A15 V3Sn (Pm-3n) was studied in vdW-DF-cx, where its net magnetic moment equals 0.00 μB/formula unit.
PdGeIrO6 (P-31c) was studied in DFT-r2SCAN, where its magnetic moment equals 1.00 μB/formula unit.
Within DFT-PBE, BaTa2O6 (P-31m) is found to have a magnetic moment of 0.00 μB/formula unit.
Ru7 W1 (No. 225) was studied in DFT-r2SCAN, where its magnetic moment per formula unit equals 0.00 μB.
Ca2 Ge2 Mg1 (No. 127) was studied in DFT-r2SCAN, where its magnetic moment equals 0.44 μB/formula unit.
Within DFT-PBE, Mn1 Sb1 (No. 63) is found to have a total spin moment of 0.00 μB/formula unit.
Within DFT-PBE, CuGaBr4 (I-4) is found to have a total magnetization of 0.00 μB per formula unit.
vacancy-ordered double perovskite K₂PdCl₆ (No. 225) was studied in HSEsol, where its magnetic moment equals 0.00 μB per formula unit.
Within DFT-r2SCAN, N3 Th1 V1 (No. 221) is found to have a net magnetic moment of 0.00 μB/formula unit.
Na4RuN3 (Cc) was studied in DFT-r2SCAN, where its net moment per formula unit equals 0.00 μB.
half-Heusler YNiSb was studied in r2SCAN+rVV10, where its magnetic moment equals 0.00 μB per formula unit.
Within DFT-HSE06, Ge3SiO8 (P3221) is found to have a total magnetic moment of 0.00 μB/formula unit.